{"compound": "TaNbO5", "space_group": "P21/m, No. 11", "method": "GGA-PBEsol", "cell volume [Å³]": 193.6, "number of atoms in the cell": 14, "volume per atom [Å³]": 13.83}
{"compound": "TaVW6", "space_group": "Cmmm, No. 65", "method": "PET-OMat-S (machine-learned potential)", "cell volume (Z = 2) [Å³]": 256.9}
{"compound": "EuMg2Si2", "space_group": "Fmmm, No. 69", "method": "r²SCAN", "cell volume [Å³]": 427.1, "number of formula units Z": 4, "volume per atom [Å³]": 21.36}
{"compound": "pyrochlore Hg2Ni2OF6", "method": "r2SCAN+rVV10", "cell volume [Å³]": 1093, "number of formula units Z": 8}
{"compound": "RuCu2AlSi", "space_group": "P4/mmm, No. 123", "method": "r²SCAN", "cell volume [Å³]": 122.9, "number of formula units Z": 2}
{"compound": "GeSb2Te4", "space_group": "I-4m2, No. 119", "method": "PET-OMat-S (machine-learned potential)", "cell volume [Å³]": 454.3, "number of formula units Z": 2}
{"compound": "BaAl2Te2Se2", "space_group": "Pnc2, No. 30", "method": "MACE-MPA-0+D3(BJ) (machine-learned potential)", "cell volume (14 atoms) [Å³]": 444.3}
{"compound": "NaCu2InTiSe4", "space_group": "P-42m, No. 111", "method": "HSE", "cell volume (9 atoms) [Å³]": 245.0}
{"compound": "LiCu3", "space_group": "I4/mmm, No. 139", "method": "GGA-PBEsol", "cell volume (Z = 2) [Å³]": 92.81}
{"compound": "Si6CSn3Ge2", "space_group": "C2", "method": "r²SCAN", "cell volume (Z = 2) [Å³]": 519.7}
{"compound": "La2NiPdZn", "space_group": "Cm", "method": "MACE-MPA-0 (machine-learned potential)", "cell volume (10 atoms) [Å³]": 220.9, "volume per atom [Å³]": 22.09}
{"compound": "CdSe", "space_group": "P63mc, No. 186", "method": "PBEsol+D3(BJ)", "cell volume (Z = 10) [Å³]": 540.8, "volume per atom [Å³]": 27.04}